formula; space group; method; result
GaAl2PAs2; Imm2, orthorhombic; PBE+D3(BJ); "volume of the conventional unit cell (12 atoms) 264.0 Å³; volume per atom 22.00 Å³"
Bi2Te3-type In2Te3; -; LDA; "volume of the conventional unit cell (hexagonal axes) 440.1 Å³; number of atoms in the cell 15"
KHgBr3; R3c, rhombohedral; PBE; volume of the conventional unit cell (hexagonal axes, 30 atoms) 1036 Å³
TbMoB4; Pbam; HSE06; "volume of the conventional unit cell 252.2 Å³; number of formula units Z 4"